Calculated properties

| compound | symmetry | case | theory | result | experiment |
|---|---|---|---|---|---|
| MgPtSi | Pnma | - | DFT-PBE | formation energy -0.73 eV/atom | - |
| wurtzite ZnO | P6$_{3}$mc, #186 | - | DFT-PBEsol | lowest optical phonon at the zone centre (negative if imaginary) 87.43 cm⁻¹; mean lattice thermal conductivity at 300 K 47.13 W/(m K); lattice thermal conductivity across the c axis at 300 K 44.66 W/(m K); lattice thermal conductivity along the c axis at 300 K 52.07 W/(m K); mean lattice thermal conductivity at 300 K with a single isotope of each element 52.29 W/(m K) | thermal conductivity 60 W/(m K) (ceramic, 298 K, 0.5% porosity), thermal conductivity 60 W/(m K) (wurtzite, in the basal plane), thermal conductivity 54 W/(m K) (single crystal, along c, 300 K) |
| MgTiN$_{2}$ | Pnma, #62 | - | DFT-PBE | density 3.57 g/cm³; energy above competing phases 23 meV/atom; cohesive energy 5.62 eV/atom | - |
| Be$_{5}$CdO$_{6}$ | Cm, #8 | neutral beryllium vacancy (site 1 of 5), supercell size: 36 atoms | DFT (LDA) | mean outward shift of the defect site's first shell of neighbours 0.185 Å; largest shift of a host atom 0.204 Å | - |